DFT results

Q: What does r²SCAN give for Eu2Zn2As3 [C2/m]?
A: The ω_p is 0.94 eV, the root-mean-square Fermi velocity is 2.41 ×10⁵ m/s, the product of resistivity and mean free path is 144 ×10⁻¹⁶ Ω m², the smallest intraband plasma frequency is 0.62 eV, the maximum plasma frequency is 1.24 eV and the ρλ along the most favorable axis is 84.7 ×10⁻¹⁶ Ω m².

Task: estimate the r²SCAN result for beta-LaNiSb3.
Answer: ω_p 3.19 eV, root-mean-square Fermi velocity 6.47 ×10⁵ m/s, product of resistivity and mean free path 36.0 ×10⁻¹⁶ Ω m², smallest intraband plasma frequency 0.71 eV, maximum plasma frequency 3.91 eV and ρλ along the most favorable axis 24.0 ×10⁻¹⁶ Ω m²

Task: estimate the r2SCAN+rVV10 result for Eu3Bi2S4F4 [I4/mmm].
Answer: ω_p 2.93 eV, root-mean-square Fermi velocity 2.08 ×10⁵ m/s, product of resistivity and mean free path 31.4 ×10⁻¹⁶ Ω m², smallest intraband plasma frequency 0.11 eV, maximum plasma frequency 3.58 eV and ρλ along the most favorable axis 21.1 ×10⁻¹⁶ Ω m²

Task: estimate the r2SCAN+rVV10 result for Ag2BiTe3 [Cmcm].
Answer: ω_p 3.86 eV, root-mean-square Fermi velocity 5.52 ×10⁵ m/s, product of resistivity and mean free path 18.9 ×10⁻¹⁶ Ω m², smallest intraband plasma frequency 3.50 eV, maximum plasma frequency 4.08 eV and ρλ along the most favorable axis 17.3 ×10⁻¹⁶ Ω m²

Q: What does r²SCAN give for Co3Sn2Se2 [R-3m]?
A: The ω_p is 1.68 eV, the root-mean-square Fermi velocity is 2.42 ×10⁵ m/s, the product of resistivity and mean free path is 45.8 ×10⁻¹⁶ Ω m², the smallest intraband plasma frequency is 1.55 eV, the maximum plasma frequency is 1.91 eV and the ρλ along the most favorable axis is 33.2 ×10⁻¹⁶ Ω m².

Q: What does r²SCAN give for Pt9GaAl2 [P4/mmm]?
A: The ω_p is 4.13 eV, the root-mean-square Fermi velocity is 3.76 ×10⁵ m/s, the product of resistivity and mean free path is 11.6 ×10⁻¹⁶ Ω m², the smallest intraband plasma frequency is 3.74 eV, the maximum plasma frequency is 4.31 eV and the ρλ along the most favorable axis is 10.8 ×10⁻¹⁶ Ω m².

Task: estimate the r²SCAN result for Mg3Al2 [Cmmm].
Answer: ω_p 8.48 eV, root-mean-square Fermi velocity 11.6 ×10⁵ m/s, product of resistivity and mean free path 8.50 ×10⁻¹⁶ Ω m², smallest intraband plasma frequency 8.29 eV, maximum plasma frequency 8.77 eV and ρλ along the most favorable axis 7.76 ×10⁻¹⁶ Ω m²

Q: What does r²SCAN give for Sc2SbS [R-3m]?
A: The ω_p is 3.87 eV, the root-mean-square Fermi velocity is 5.08 ×10⁵ m/s, the product of resistivity and mean free path is 17.2 ×10⁻¹⁶ Ω m², the smallest intraband plasma frequency is 3.04 eV, the maximum plasma frequency is 4.23 eV and the ρλ along the most favorable axis is 14.6 ×10⁻¹⁶ Ω m².

Task: estimate the r²SCAN result for Ba4AgBi3O12 [Im-3m].
Answer: ω_p 1.11 eV, root-mean-square Fermi velocity 3.07 ×10⁵ m/s and product of resistivity and mean free path 136 ×10⁻¹⁶ Ω m²

Q: What does r²SCAN give for BaCuAsF [P4/nmm]?
A: The ω_p is 3.37 eV, the root-mean-square Fermi velocity is 5.15 ×10⁵ m/s, the product of resistivity and mean free path is 22.5 ×10⁻¹⁶ Ω m², the smallest intraband plasma frequency is 0.24 eV, the maximum plasma frequency is 4.12 eV and the ρλ along the most favorable axis is 15.0 ×10⁻¹⁶ Ω m².

Task: estimate the r²SCAN result for Zr6Co7Al16 [Fm-3m].
Answer: ω_p 2.31 eV, root-mean-square Fermi velocity 2.61 ×10⁵ m/s, product of resistivity and mean free path 27.9 ×10⁻¹⁶ Ω m² and current spin polarization 33 %

Task: estimate the r²SCAN result for CrMnGaC [R3m].
Answer: ω_p 1.36 eV, root-mean-square Fermi velocity 1.64 ×10⁵ m/s, product of resistivity and mean free path 50.0 ×10⁻¹⁶ Ω m², smallest intraband plasma frequency 0.40 eV, maximum plasma frequency 1.64 eV and ρλ along the most favorable axis 34.5 ×10⁻¹⁶ Ω m²